{"compound": "YRu₄B₄", "space_group": "P4₂/n", "method": "PBE", "magnetic moment [μB per formula unit]": 0.00}
{"compound": "BeNiF₆", "space_group": "Pbca", "method": "r2SCAN+rVV10", "magnetic moment [μB per formula unit]": 0.00}
{"compound": "CaCoAgSi₂", "space_group": "I-4m2", "method": "PBEsol", "remark": "another spin order may be lower", "magnetic moment [μB per formula unit]": 0.68}
{"compound": "TiTa2NbO8", "space_group": "Imm2", "method": "HSE03", "remark": "doubtful; another spin order may be lower", "magnetic moment [μB per formula unit]": 1.48}
{"compound": "FeIr2Ni8", "space_group": "C2/m", "method": "r2SCAN", "remark": "another spin order may be lower", "magnetic moment [μB per formula unit]": 10.13}
{"compound": "P4ON6", "space_group": "Pnnm", "method": "HSE06", "magnetic moment [μB per formula unit]": 0.00}
{"compound": "Cd₁₁Zn₄PtTe₁₆", "space_group": "I-42m", "method": "r2SCAN+rVV10", "magnetic moment [μB per formula unit]": 0.00}
{"compound": "Mg₅Rh₆Sb", "space_group": "Immm", "method": "r2SCAN", "magnetic moment [μB per formula unit]": 0.00}
{"compound": "Sr2Ti2SbAsOF2", "space_group": "I4mm", "method": "r2SCAN", "magnetic moment [μB per formula unit]": 0.00}
{"compound": "LiLa₄Cd₃", "space_group": "I4/mmm", "method": "r2SCAN", "magnetic moment [μB per formula unit]": 1.47}
{"compound": "Mo2V2S7Te", "space_group": "P3m1", "method": "PBE+D3(BJ)", "remark": "another spin order may be lower", "magnetic moment [μB per formula unit]": 1.48}
{"compound": "CaPbO3", "space_group": "Pnma", "method": "HSE06", "magnetic moment [μB per formula unit]": 0.00}
{"compound": "Ti₃Mn₂Rh", "space_group": "P4/mmm", "method": "r2SCAN", "magnetic moment [μB per formula unit]": 0.65}
{"compound": "Sr2Fe3O5", "space_group": "Cmmm", "method": "BEEF-vdW", "remark": "another spin order may be lower", "magnetic moment [μB per formula unit]": 10.18}
{"compound": "CsPaSe₃", "space_group": "Pm-3m", "method": "HSEsol", "magnetic moment [μB per formula unit]": 0.00}
{"compound": "AgSnF₆", "space_group": "P-1", "method": "r2SCAN", "magnetic moment [μB per formula unit]": 0.00}